Calculated properties

DFT-HSE06 gives CsBaF3 in R3c a calculated band gap E_g of 7.65 eV. DFT-PBEsol gives W3MoN4 in Cm a mean atomic volume of 10.0 Å3/atom. DFT-r2SCAN gives RbTaMoO6 in Imma a calculated direct gap E_g^dir of 2.63 eV and a calculated band gap with SOC of 2.54 eV. rVV10 predicts that the Pd_Ge defect in GeSb2Te4 in R3m (sublattice concentration 1/7) has a ΔE_sub of 0.54 eV. r2SCAN+rVV10 gives Fe2SeS in P4mm (temp. 300 K) a median speed of the phonons responsible for heat conduction along the easiest heat-flow direction of 1.9 km s⁻¹ and a median lifetime of heat-carrying phonons along the direction of highest thermal conductivity of 15 ps. r2SCAN+D3(BJ) gives W4SnS10 in Cm an avg. interlayer spacing of 6.122 Å. DFT-HSE06 gives CoCN2 in P63/mmc an E_f of 0.28 eV/atom. r2SCAN shifted to the HSE06 gap gives RbAgHfF6 in P-31c an ordinary refractive index at 589 nm of 1.45 and an index of refraction along c at a wavelength of 589 nm of 1.43.